Crystal & Space group & Functional & Result \\
\hline
Zr₃Zn₄Al₂ & C2/m, no. 12 & r2SCAN & unit cell volume 311.8 Å³; number of formula units Z 2 \\
RuPd₃Ge₄ & Pm, no. 6 & SevenNet-l3i5 (machine-learned potential) & unit cell volume 129.9 Å³; number of atoms in the cell 8; volume per atom 16.24 Å³ \\
Ruddlesden-Popper Sr₃Cr₂O₇ & - & r2SCAN+U & unit cell volume (Z = 2) 294.2 Å³; volume per atom 12.26 Å³ \\
LaY3N4 & Pm-3m & AM05 & unit cell volume (8 atoms) 122.6 Å³; volume per atom 15.32 Å³ \\
VCo & Pm3̄m, no. 221 & HSEsol & unit cell volume 23.71 Å³; number of formula units Z 1 \\
Cu₂SeSO₈ & Amm2, no. 38 & SevenNet-0 (machine-learned potential) & unit cell volume (24 atoms) 291.6 Å³ \\
K2TcF6 & P-3m1 & r2SCAN & unit cell volume 133.1 Å³; number of formula units Z 1 \\
Sr₂PdZn₄Si₃ & P4̄m2, no. 115 & r2SCAN & unit cell volume (Z = 1) 190.5 Å³; volume per atom 19.05 Å³ \\
Nb₂S₅ & P2/m, no. 10 & PBE & unit cell volume (7 atoms) 172.8 Å³; volume per atom 24.68 Å³ \\
HfSeTe & P-6m2 & PBE+D3(BJ) & unit cell volume 158.4 Å³; number of formula units Z 2; volume per atom 26.40 Å³ \\
β-FeB & Pnma & RPBE & unit cell volume (Z = 4) 64.96 Å³ \\
CdNiO₂ & Pmmm, no. 47 & PBE & unit cell volume 46.90 Å³; number of formula units Z 1 \\